Computed values

Task: estimate the MACE-MPA-0 (machine-learned potential) result for CaLaPdAg (F-43m).
Answer: volume of the conventional unit cell (Z = 4) 405.0 Å³

Task: estimate the DFT-PBEsol result for MnPdPtNi₉ (P4mm, tetragonal).
Answer: volume of the conventional unit cell (12 atoms) 136.2 Å³

Task: estimate the DFT (r2SCAN) result for scandium tantalate (C2/m, monoclinic).
Answer: volume of the conventional unit cell 329.5 Å³ and number of formula units Z 4

Q: What does DFT (r2SCAN) give for CsNa₂SbO₄ (I4̄2m, tetragonal)?
A: The volume of the conventional unit cell is 290.6 Å³ and the number of atoms in the cell is 16.